Computed values

monoclinic KNdSiS4 (P21, monoclinic), T = 600 K
functional: r2SCAN+rVV10
third-order force as a percentage of the second-order force for classical thermal displacements: 25
4ph percentage of the scattering rate of heat-carrying modes: 15
wave-like tunneling share of κL in percent: 29

monoclinic FeGa2(PO4)3 (C2, monoclinic), T = 300 K
functional: r2SCAN+U
third-order force as a percentage of the second-order force for classical thermal displacements: 14

rhombohedral MnCr2SnO6 (R3, rhombohedral), T = 600 K
functional: r2SCAN+U
third-order force as a percentage of the second-order force for classical thermal displacements: 20
4ph percentage of the scattering rate of heat-carrying modes: 7
wave-like tunneling share of κL in percent: 6

triclinic Mg4TiN4 (P-1, triclinic), T = 600 K
functional: r2SCAN
third-order force as a percentage of the second-order force for classical thermal displacements: 19
4ph percentage of the scattering rate of heat-carrying modes: 8
wave-like tunneling share of κL in percent: 15

monoclinic SrVO(PO4) (C2/c, monoclinic), T = 300 K
functional: r2SCAN+U
third-order force as a percentage of the second-order force for classical thermal displacements: 15
4ph percentage of the scattering rate of heat-carrying modes: 7
wave-like tunneling share of κL in percent: 10

BaH2SiP4O14 (P-1), at 600 K
functional: r2SCAN
third-order force as a percentage of the second-order force for classical thermal displacements: 19

LaInPO (R-3m), at 300 K
functional: r2SCAN
third-order force as a percentage of the second-order force for classical thermal displacements: 18
4ph percentage of the scattering rate of heat-carrying modes: 5
wave-like tunneling share of κL in percent: 2

monoclinic In2Se3 (C2/m, monoclinic), T = 300 K
functional: r2SCAN+rVV10
third-order force as a percentage of the second-order force for classical thermal displacements: 21
4ph percentage of the scattering rate of heat-carrying modes: 12
wave-like tunneling share of κL in percent: 29

monoclinic Ba2SiTe2S2 (P21/m, monoclinic), T = 600 K
functional: r2SCAN+rVV10
third-order force as a percentage of the second-order force for classical thermal displacements: 27
4ph percentage of the scattering rate of heat-carrying modes: 15
wave-like tunneling share of κL in percent: 16

tetragonal BaZrN2 (P4/nmm, tetragonal), T = 600 K
functional: r2SCAN
third-order force as a percentage of the second-order force for classical thermal displacements: 19
4ph percentage of the scattering rate of heat-carrying modes: 19
wave-like tunneling share of κL in percent: 12

orthorhombic CaZnGeO4 (Cmcm, orthorhombic), T = 600 K
functional: r2SCAN
third-order force as a percentage of the second-order force for classical thermal displacements: 24
4ph percentage of the scattering rate of heat-carrying modes: 11
wave-like tunneling share of κL in percent: 11

KSbO3 (R-3), at 300 K
functional: r2SCAN
third-order force as a percentage of the second-order force for classical thermal displacements: 14
4ph percentage of the scattering rate of heat-carrying modes: 5
wave-like tunneling share of κL in percent: 3

triclinic NaZnHP2O7 (P-1, triclinic), T = 300 K
functional: r2SCAN
third-order force as a percentage of the second-order force for classical thermal displacements: 13
4ph percentage of the scattering rate of heat-carrying modes: 18
wave-like tunneling share of κL in percent: 27

trirutile Ta2VO6, T = 300 K
functional: r2SCAN+U
third-order force as a percentage of the second-order force for classical thermal displacements: 15
4ph percentage of the scattering rate of heat-carrying modes: 13
wave-like tunneling share of κL in percent: 5

monoclinic Ba2SiO2S2 (P21/m, monoclinic), T = 300 K
functional: r2SCAN
third-order force as a percentage of the second-order force for classical thermal displacements: 17
4ph percentage of the scattering rate of heat-carrying modes: 8
wave-like tunneling share of κL in percent: 6

ZrSiO4 (I41/amd), at 300 K
functional: r2SCAN
third-order force as a percentage of the second-order force for classical thermal displacements: 12
4ph percentage of the scattering rate of heat-carrying modes: 4
wave-like tunneling share of κL in percent: 2

tetragonal UNCl (P4/nmm, tetragonal), T = 600 K
functional: r2SCAN
third-order force as a percentage of the second-order force for classical thermal displacements: 16
4ph percentage of the scattering rate of heat-carrying modes: 11
wave-like tunneling share of κL in percent: 5

Ba2MgIrO6 (Fm-3m), at 300 K
functional: r2SCAN
third-order force as a percentage of the second-order force for classical thermal displacements: 17
4ph percentage of the scattering rate of heat-carrying modes: 8
wave-like tunneling share of κL in percent: 3

FeAsTe (P21/c), at 300 K
functional: r2SCAN
third-order force as a percentage of the second-order force for classical thermal displacements: 11
4ph percentage of the scattering rate of heat-carrying modes: 2
wave-like tunneling share of κL in percent: 1

monoclinic C2H13B11KNO (C2/m, monoclinic), T = 300 K
functional: r2SCAN+rVV10
third-order force as a percentage of the second-order force for classical thermal displacements: 15

monoclinic AgCO3 (C2/c, monoclinic), T = 300 K
functional: r2SCAN
third-order force as a percentage of the second-order force for classical thermal displacements: 15

Sr2PdSn2O8 (C2/m), at 600 K
functional: r2SCAN
third-order force as a percentage of the second-order force for classical thermal displacements: 21
4ph percentage of the scattering rate of heat-carrying modes: 7
wave-like tunneling share of κL in percent: 7

rhombohedral NaTbSe2 (R-3m, rhombohedral), T = 600 K
functional: r2SCAN+rVV10
third-order force as a percentage of the second-order force for classical thermal displacements: 29
4ph percentage of the scattering rate of heat-carrying modes: 19
wave-like tunneling share of κL in percent: 9

rhombohedral K2Mn3(HPO3)4 (R-3m, rhombohedral), T = 300 K
functional: r2SCAN+U
third-order force as a percentage of the second-order force for classical thermal displacements: 15
4ph percentage of the scattering rate of heat-carrying modes: 17
wave-like tunneling share of κL in percent: 19